Calculated properties

When tetragonal AlWNbTi (space group P4mm) is calculated with PBEsol+DMFT, the Sommerfeld coefficient γ is 5.864 mJ/(mol K²).